DFT results

With AMSET without the carriers' screening of phonons (r²SCAN's bands fitted to HSE06's, with spin-orbit coupling), we obtain for AlCdCuTe3 (Cm, no. 8) a Fröhlich scattering fraction for holes in the impurity-free crystal at 600 K of 93 %, a p-type power factor anisotropy at 600 K (AMSET, best-axis peak over worst-axis value at the same doping) of 3.6, a p-type PF_max (AMSET, best axis, 600 K) of 25.6 μW/(cm K²), a p-type conductivity at p = 10¹⁹ cm⁻³ and 600 K (AMSET) of 53 S/cm and a hole mobility at p = 10¹⁹ cm⁻³ and 600 K (AMSET) of 33 cm²/(V s).
Calculations on AlSiCN (P3m1, no. 156) with AMSET without the carriers' screening of phonons (r²SCAN's bands fitted to HSE06's, with spin-orbit coupling) yield a Fröhlich scattering fraction for holes in the impurity-free crystal at 600 K of 75 %, a p-type power factor anisotropy at 600 K (AMSET, best-axis peak over worst-axis value at the same doping) of 14.0, a p-type PF_max (AMSET, best axis, 600 K) of 20.2 μW/(cm K²), a p-type conductivity at p = 10¹⁹ cm⁻³ and 600 K (AMSET) of 22 S/cm and a hole mobility at p = 10¹⁹ cm⁻³ and 600 K (AMSET) of 13 cm²/(V s).
With AMSET without the carriers' screening of phonons (r²SCAN's bands fitted to HSE06's, with spin-orbit coupling), we obtain for digallium pentatelluride (Cmc21, no. 36) (temperature: 600, bands: hse06, carriers: holes, doping: 19) a Fröhlich scattering fraction for holes in the impurity-free crystal at 600 K of 86 %, a polar optical phonon scattering rate of holes in the pure crystal at 600 K of 176.5 per ps and a Seebeck coefficient calculated with AMSET at 600 K and a hole concentration of 10¹⁹ cm⁻³ of 458 μV/K.
Calculations on beta-calcium nitride with AMSET without the carriers' screening of phonons (r²SCAN's bands fitted to HSE06's, with spin-orbit coupling) yield a Fröhlich scattering fraction for holes in the impurity-free crystal at 600 K of 88 %, a p-type power factor anisotropy at 600 K (AMSET, best-axis peak over worst-axis value at the same doping) of 1.4, a p-type PF_max (AMSET, best axis, 600 K) of 8.8 μW/(cm K²), a p-type conductivity at p = 10¹⁹ cm⁻³ and 600 K (AMSET) of 2 S/cm and a hole mobility at p = 10¹⁹ cm⁻³ and 600 K (AMSET) of 1 cm²/(V s).